Simulation summary

r²SCAN+U predicts that Ca2AlMoO6 [P21/c] has a phonon contribution to the Helmholtz free energy (T = 50 K) of 69 meV per atom, a phonon contribution to the Helmholtz free energy (T = 100 K) of 68 meV per atom, a phonon contribution to the Helmholtz free energy (T = 200 K) of 61 meV per atom, a phonon contribution to the Helmholtz free energy (T = 298 K) of 46 meV per atom, a phonon contribution to the Helmholtz free energy (T = 600 K) of -33 meV per atom and a phonon contribution to the Helmholtz free energy (T = 1000 K) of -194 meV per atom.
r²SCAN+rVV10 predicts that orthorhombic Cr$_2$S$_2$IBr [#25] has a phonon contribution to the Helmholtz free energy (T = 50 K) of 37 meV per atom, a phonon contribution to the Helmholtz free energy (T = 100 K) of 33 meV per atom, a phonon contribution to the Helmholtz free energy (T = 200 K) of 16 meV per atom, a phonon contribution to the Helmholtz free energy (T = 298 K) of -11 meV per atom, a phonon contribution to the Helmholtz free energy (T = 600 K) of -137 meV per atom and a phonon contribution to the Helmholtz free energy (T = 1000 K) of -362 meV per atom.
r²SCAN gives trigonal Ca$_3$Ga$_3$NbSi$_2$O$_{14}$ [#150] a phonon contribution to the Helmholtz free energy (T = 50 K) of 75 meV per atom, a phonon contribution to the Helmholtz free energy (T = 100 K) of 74 meV per atom, a phonon contribution to the Helmholtz free energy (T = 200 K) of 65 meV per atom, a phonon contribution to the Helmholtz free energy (T = 298 K) of 49 meV per atom, a phonon contribution to the Helmholtz free energy (T = 600 K) of -35 meV per atom and a phonon contribution to the Helmholtz free energy (T = 1000 K) of -199 meV per atom.
r²SCAN predicts that hexagonal Co$_3$Ru [#187] has a phonon contribution to the Helmholtz free energy (T = 50 K) of 35 meV per atom, a phonon contribution to the Helmholtz free energy (T = 100 K) of 32 meV per atom, a phonon contribution to the Helmholtz free energy (T = 200 K) of 17 meV per atom, a phonon contribution to the Helmholtz free energy (T = 600 K) of -130 meV per atom and a phonon contribution to the Helmholtz free energy (T = 1000 K) of -349 meV per atom.
r²SCAN predicts that monoclinic K$_3$Tm(PO$_4$)$_2$ [#11] has a phonon contribution to the Helmholtz free energy (T = 50 K) of 76 meV per atom, a phonon contribution to the Helmholtz free energy (T = 100 K) of 74 meV per atom, a phonon contribution to the Helmholtz free energy (T = 200 K) of 63 meV per atom, a phonon contribution to the Helmholtz free energy (T = 298 K) of 45 meV per atom, a phonon contribution to the Helmholtz free energy (T = 600 K) of -46 meV per atom and a phonon contribution to the Helmholtz free energy (T = 1000 K) of -219 meV per atom.
r²SCAN+U gives rhombohedral Ba$_3$CoScO$_6$ [#167] a phonon contribution to the Helmholtz free energy (T = 50 K) of 55 meV per atom, a phonon contribution to the Helmholtz free energy (T = 100 K) of 52 meV per atom, a phonon contribution to the Helmholtz free energy (T = 200 K) of 41 meV per atom, a phonon contribution to the Helmholtz free energy (T = 298 K) of 22 meV per atom, a phonon contribution to the Helmholtz free energy (T = 600 K) of -77 meV per atom and a phonon contribution to the Helmholtz free energy (T = 1000 K) of -265 meV per atom.
r²SCAN+rVV10 gives orthorhombic RuOCl$_2$ [#71] a phonon contribution to the Helmholtz free energy (T = 50 K) of 54 meV per atom, a phonon contribution to the Helmholtz free energy (T = 100 K) of 52 meV per atom, a phonon contribution to the Helmholtz free energy (T = 200 K) of 40 meV per atom, a phonon contribution to the Helmholtz free energy (T = 298 K) of 19 meV per atom, a phonon contribution to the Helmholtz free energy (T = 600 K) of -82 meV per atom and a phonon contribution to the Helmholtz free energy (T = 1000 K) of -273 meV per atom.
r²SCAN+rVV10 gives orthorhombic KHgI$_3$ [#33] a phonon contribution to the Helmholtz free energy (T = 50 K) of 9 meV per atom, a phonon contribution to the Helmholtz free energy (T = 100 K) of -4 meV per atom, a phonon contribution to the Helmholtz free energy (T = 200 K) of -46 meV per atom, a phonon contribution to the Helmholtz free energy (T = 298 K) of -100 meV per atom, a phonon contribution to the Helmholtz free energy (T = 600 K) of -310 meV per atom and a phonon contribution to the Helmholtz free energy (T = 1000 K) of -649 meV per atom.
r²SCAN gives cubic Nb$_4$Ni$_2$N [#227] a phonon contribution to the Helmholtz free energy (T = 50 K) of 45 meV per atom, a phonon contribution to the Helmholtz free energy (T = 100 K) of 43 meV per atom, a phonon contribution to the Helmholtz free energy (T = 200 K) of 30 meV per atom, a phonon contribution to the Helmholtz free energy (T = 298 K) of 7 meV per atom, a phonon contribution to the Helmholtz free energy (T = 600 K) of -103 meV per atom and a phonon contribution to the Helmholtz free energy (T = 1000 K) of -307 meV per atom.
r²SCAN+U gives tetragonal FeVAsO$_6$ [#102] a phonon contribution to the Helmholtz free energy (T = 50 K) of 78 meV per atom, a phonon contribution to the Helmholtz free energy (T = 100 K) of 77 meV per atom, a phonon contribution to the Helmholtz free energy (T = 200 K) of 72 meV per atom, a phonon contribution to the Helmholtz free energy (T = 298 K) of 60 meV per atom, a phonon contribution to the Helmholtz free energy (T = 600 K) of -10 meV per atom and a phonon contribution to the Helmholtz free energy (T = 1000 K) of -157 meV per atom.
r²SCAN gives rhombohedral CaHf$_4$(PO$_4$)$_6$ [#148] a phonon contribution to the Helmholtz free energy (T = 50 K) of 90 meV per atom, a phonon contribution to the Helmholtz free energy (T = 100 K) of 88 meV per atom, a phonon contribution to the Helmholtz free energy (T = 200 K) of 79 meV per atom, a phonon contribution to the Helmholtz free energy (T = 298 K) of 64 meV per atom, a phonon contribution to the Helmholtz free energy (T = 600 K) of -14 meV per atom and a phonon contribution to the Helmholtz free energy (T = 1000 K) of -169 meV per atom.
r²SCAN+rVV10 gives rhombohedral InSbSe$_2$ [#166] a phonon contribution to the Helmholtz free energy (T = 50 K) of 15 meV per atom, a phonon contribution to the Helmholtz free energy (T = 100 K) of 6 meV per atom, a phonon contribution to the Helmholtz free energy (T = 200 K) of -26 meV per atom, a phonon contribution to the Helmholtz free energy (T = 298 K) of -71 meV per atom, a phonon contribution to the Helmholtz free energy (T = 600 K) of -252 meV per atom and a phonon contribution to the Helmholtz free energy (T = 1000 K) of -553 meV per atom.
r²SCAN gives hexagonal Zr$_2$InN [#194] a phonon contribution to the Helmholtz free energy (T = 50 K) of 44 meV per atom, a phonon contribution to the Helmholtz free energy (T = 100 K) of 41 meV per atom, a phonon contribution to the Helmholtz free energy (T = 200 K) of 26 meV per atom, a phonon contribution to the Helmholtz free energy (T = 298 K) of 2 meV per atom, a phonon contribution to the Helmholtz free energy (T = 600 K) of -114 meV per atom and a phonon contribution to the Helmholtz free energy (T = 1000 K) of -325 meV per atom.
r²SCAN predicts that monoclinic Na$_5$PaS$_5$ [#12] has a phonon contribution to the Helmholtz free energy (T = 50 K) of 32 meV per atom, a phonon contribution to the Helmholtz free energy (T = 100 K) of 29 meV per atom, a phonon contribution to the Helmholtz free energy (T = 200 K) of 11 meV per atom, a phonon contribution to the Helmholtz free energy (T = 298 K) of -18 meV per atom, a phonon contribution to the Helmholtz free energy (T = 600 K) of -148 meV per atom and a phonon contribution to the Helmholtz free energy (T = 1000 K) of -380 meV per atom.
r²SCAN predicts that RhSbP [P21/c] has a phonon contribution to the Helmholtz free energy (T = 50 K) of 42 meV per atom, a phonon contribution to the Helmholtz free energy (T = 100 K) of 39 meV per atom, a phonon contribution to the Helmholtz free energy (T = 200 K) of 26 meV per atom, a phonon contribution to the Helmholtz free energy (T = 298 K) of 3 meV per atom, a phonon contribution to the Helmholtz free energy (T = 600 K) of -110 meV per atom and a phonon contribution to the Helmholtz free energy (T = 1000 K) of -317 meV per atom.
r²SCAN gives monoclinic Cs$_2$Na$_2$IrO$_4$ [#12] a phonon contribution to the Helmholtz free energy (T = 50 K) of 43 meV per atom, a phonon contribution to the Helmholtz free energy (T = 100 K) of 39 meV per atom, a phonon contribution to the Helmholtz free energy (T = 200 K) of 21 meV per atom, a phonon contribution to the Helmholtz free energy (T = 298 K) of -7 meV per atom, a phonon contribution to the Helmholtz free energy (T = 600 K) of -133 meV per atom and a phonon contribution to the Helmholtz free energy (T = 1000 K) of -358 meV per atom.
r²SCAN predicts that monoclinic Na$_2$PdO$_3$ [#12] has a phonon contribution to the Helmholtz free energy (T = 50 K) of 63 meV per atom, a phonon contribution to the Helmholtz free energy (T = 100 K) of 62 meV per atom, a phonon contribution to the Helmholtz free energy (T = 200 K) of 55 meV per atom, a phonon contribution to the Helmholtz free energy (T = 298 K) of 40 meV per atom, a phonon contribution to the Helmholtz free energy (T = 600 K) of -44 meV per atom and a phonon contribution to the Helmholtz free energy (T = 1000 K) of -210 meV per atom.
r²SCAN predicts that trigonal Pb$_2$(BO$_3$)Br [#150] has a phonon contribution to the Helmholtz free energy (T = 50 K) of 64 meV per atom, a phonon contribution to the Helmholtz free energy (T = 100 K) of 59 meV per atom, a phonon contribution to the Helmholtz free energy (T = 200 K) of 39 meV per atom, a phonon contribution to the Helmholtz free energy (T = 298 K) of 11 meV per atom, a phonon contribution to the Helmholtz free energy (T = 600 K) of -112 meV per atom and a phonon contribution to the Helmholtz free energy (T = 1000 K) of -329 meV per atom.
r²SCAN+rVV10 predicts that rhombohedral CrGeTe$_3$ [#148] has a phonon contribution to the Helmholtz free energy (T = 50 K) of 25 meV per atom, a phonon contribution to the Helmholtz free energy (T = 100 K) of 20 meV per atom, a phonon contribution to the Helmholtz free energy (T = 200 K) of -4 meV per atom, a phonon contribution to the Helmholtz free energy (T = 298 K) of -39 meV per atom, a phonon contribution to the Helmholtz free energy (T = 600 K) of -190 meV per atom and a phonon contribution to the Helmholtz free energy (T = 1000 K) of -450 meV per atom.
r²SCAN gives trigonal Ba$_3$Ge$_6$O$_9$N$_4$ [#143] a phonon contribution to the Helmholtz free energy (T = 50 K) of 70 meV per atom, a phonon contribution to the Helmholtz free energy (T = 100 K) of 67 meV per atom, a phonon contribution to the Helmholtz free energy (T = 200 K) of 56 meV per atom, a phonon contribution to the Helmholtz free energy (T = 298 K) of 37 meV per atom, a phonon contribution to the Helmholtz free energy (T = 600 K) of -57 meV per atom and a phonon contribution to the Helmholtz free energy (T = 1000 K) of -236 meV per atom.
r²SCAN gives monoclinic CaPO$_3$ [#14] a phonon contribution to the Helmholtz free energy (T = 50 K) of 83 meV per atom, a phonon contribution to the Helmholtz free energy (T = 100 K) of 81 meV per atom, a phonon contribution to the Helmholtz free energy (T = 200 K) of 73 meV per atom, a phonon contribution to the Helmholtz free energy (T = 298 K) of 57 meV per atom, a phonon contribution to the Helmholtz free energy (T = 600 K) of -24 meV per atom and a phonon contribution to the Helmholtz free energy (T = 1000 K) of -184 meV per atom.
r²SCAN predicts that hexagonal La$_3$MgAlS$_7$ [#173] has a phonon contribution to the Helmholtz free energy (T = 50 K) of 38 meV per atom, a phonon contribution to the Helmholtz free energy (T = 100 K) of 35 meV per atom, a phonon contribution to the Helmholtz free energy (T = 200 K) of 19 meV per atom, a phonon contribution to the Helmholtz free energy (T = 298 K) of -7 meV per atom, a phonon contribution to the Helmholtz free energy (T = 600 K) of -129 meV per atom and a phonon contribution to the Helmholtz free energy (T = 1000 K) of -349 meV per atom.
r²SCAN gives cubic Cr$_4$GeSe$_8$ [#216] a phonon contribution to the Helmholtz free energy (T = 50 K) of 32 meV per atom, a phonon contribution to the Helmholtz free energy (T = 100 K) of 28 meV per atom, a phonon contribution to the Helmholtz free energy (T = 200 K) of 10 meV per atom, a phonon contribution to the Helmholtz free energy (T = 298 K) of -19 meV per atom, a phonon contribution to the Helmholtz free energy (T = 600 K) of -151 meV per atom and a phonon contribution to the Helmholtz free energy (T = 1000 K) of -385 meV per atom.
r²SCAN+U predicts that ordered lithium ferrite (LiFe$_5$O$_8$) has a phonon contribution to the Helmholtz free energy (T = 50 K) of 68 meV per atom, a phonon contribution to the Helmholtz free energy (T = 100 K) of 68 meV per atom, a phonon contribution to the Helmholtz free energy (T = 200 K) of 61 meV per atom, a phonon contribution to the Helmholtz free energy (T = 298 K) of 47 meV per atom, a phonon contribution to the Helmholtz free energy (T = 600 K) of -31 meV per atom and a phonon contribution to the Helmholtz free energy (T = 1000 K) of -190 meV per atom.
r²SCAN gives hexagonal Hf$_3$GeN$_2$ [#194] a phonon contribution to the Helmholtz free energy (T = 50 K) of 48 meV per atom, a phonon contribution to the Helmholtz free energy (T = 100 K) of 45 meV per atom, a phonon contribution to the Helmholtz free energy (T = 200 K) of 30 meV per atom, a phonon contribution to the Helmholtz free energy (T = 298 K) of 6 meV per atom, a phonon contribution to the Helmholtz free energy (T = 600 K) of -107 meV per atom and a phonon contribution to the Helmholtz free energy (T = 1000 K) of -315 meV per atom.
r²SCAN+U gives trigonal BaMnAsO$_6$ [#149] a phonon contribution to the Helmholtz free energy (T = 50 K) of 67 meV per atom, a phonon contribution to the Helmholtz free energy (T = 100 K) of 66 meV per atom, a phonon contribution to the Helmholtz free energy (T = 200 K) of 56 meV per atom, a phonon contribution to the Helmholtz free energy (T = 298 K) of 39 meV per atom, a phonon contribution to the Helmholtz free energy (T = 600 K) of -49 meV per atom and a phonon contribution to the Helmholtz free energy (T = 1000 K) of -221 meV per atom.
r²SCAN gives CaSnO2S [P4mm] a phonon contribution to the Helmholtz free energy (T = 50 K) of 55 meV per atom, a phonon contribution to the Helmholtz free energy (T = 100 K) of 53 meV per atom, a phonon contribution to the Helmholtz free energy (T = 200 K) of 43 meV per atom, a phonon contribution to the Helmholtz free energy (T = 298 K) of 24 meV per atom, a phonon contribution to the Helmholtz free energy (T = 600 K) of -73 meV per atom and a phonon contribution to the Helmholtz free energy (T = 1000 K) of -259 meV per atom.
r²SCAN+rVV10 gives CdI2-type PtO$_2$ a phonon contribution to the Helmholtz free energy (T = 50 K) of 80 meV per atom, a phonon contribution to the Helmholtz free energy (T = 100 K) of 78 meV per atom, a phonon contribution to the Helmholtz free energy (T = 200 K) of 71 meV per atom, a phonon contribution to the Helmholtz free energy (T = 298 K) of 58 meV per atom, a phonon contribution to the Helmholtz free energy (T = 600 K) of -15 meV per atom and a phonon contribution to the Helmholtz free energy (T = 1000 K) of -166 meV per atom.
r²SCAN+U gives TmVO3 [Pnma] a phonon contribution to the Helmholtz free energy (T = 50 K) of 65 meV per atom, a phonon contribution to the Helmholtz free energy (T = 100 K) of 64 meV per atom, a phonon contribution to the Helmholtz free energy (T = 200 K) of 55 meV per atom, a phonon contribution to the Helmholtz free energy (T = 298 K) of 39 meV per atom, a phonon contribution to the Helmholtz free energy (T = 600 K) of -47 meV per atom and a phonon contribution to the Helmholtz free energy (T = 1000 K) of -217 meV per atom.
r²SCAN predicts that monoclinic Li$_2$CoGeS$_4$ [#7] has a phonon contribution to the Helmholtz free energy (T = 50 K) of 47 meV per atom, a phonon contribution to the Helmholtz free energy (T = 100 K) of 44 meV per atom, a phonon contribution to the Helmholtz free energy (T = 200 K) of 31 meV per atom, a phonon contribution to the Helmholtz free energy (T = 298 K) of 10 meV per atom, a phonon contribution to the Helmholtz free energy (T = 600 K) of -98 meV per atom and a phonon contribution to the Helmholtz free energy (T = 1000 K) of -298 meV per atom.
r²SCAN gives monoclinic InGa$_7$N$_8$ [#8] a phonon contribution to the Helmholtz free energy (T = 50 K) of 76 meV per atom, a phonon contribution to the Helmholtz free energy (T = 100 K) of 75 meV per atom, a phonon contribution to the Helmholtz free energy (T = 200 K) of 67 meV per atom, a phonon contribution to the Helmholtz free energy (T = 298 K) of 53 meV per atom, a phonon contribution to the Helmholtz free energy (T = 600 K) of -24 meV per atom and a phonon contribution to the Helmholtz free energy (T = 1000 K) of -180 meV per atom.
r²SCAN gives Mo3Zn2N [P4132] a phonon contribution to the Helmholtz free energy (T = 50 K) of 43 meV per atom, a phonon contribution to the Helmholtz free energy (T = 100 K) of 41 meV per atom, a phonon contribution to the Helmholtz free energy (T = 200 K) of 26 meV per atom, a phonon contribution to the Helmholtz free energy (T = 298 K) of 2 meV per atom, a phonon contribution to the Helmholtz free energy (T = 600 K) of -113 meV per atom and a phonon contribution to the Helmholtz free energy (T = 1000 K) of -323 meV per atom.